Simulation summary

C18H14N8 in P-1 / HSE06 / calculated band-gap energy: 4.11 eV
Ga12PoS11 in P1 / HSE06+D3 / calculated band-gap energy: 1.65 eV
Fr3PtH5 in P4/mbm / HSE06 / calculated band-gap energy: 2.62 eV
Ba3SrTi2Tc2O12 in Pn-3m / HSE06 / calculated band-gap energy: 1.60 eV
GeSi2P4 in C2/m / r²SCAN+rVV10 / calculated band-gap energy: 0.67 eV
TlAgCdS2 in P2/c / HSE06 / calculated band-gap energy: 2.23 eV
Hf2TiSeS5 in P1 / r²SCAN+D3(BJ) / calculated band-gap energy: 0.73 eV
P2NHF4 in P21/c / r²SCAN+rVV10 / calculated band-gap energy: 5.03 eV
Ag2InAlO4 in P-3m1 / HSE06 / calculated band-gap energy: 2.05 eV
MgGa2Te4 in I422, at 4 GPa / r2SCAN / calculated band-gap energy: 0.00 eV
RbMnScS3 in Cmcm / HSE06 / calculated band-gap energy: 2.80 eV
Li2PtPoO6 in Pnn2 / r2SCAN / calculated band-gap energy: 0.64 eV
AgSO4 in I-4 / r2SCAN / calculated band-gap energy: 0.59 eV
B7N3P3As in Imm2, uniaxial [001] strain of +1.6% / BEEF-vdW / calculated band-gap energy: 0.55 eV
PbPuV2O8 in C2/m / HSE06 / calculated band-gap energy: 2.81 eV
VAl2 in P6/mmm / PBEsol+DMFT / calculated band-gap energy: 0.00 eV